crystal, space group, functional, unit cell volume [Å³], number of formula units Z
cubic KClO4, F-43m, DFT-r2SCAN, 415.2, 4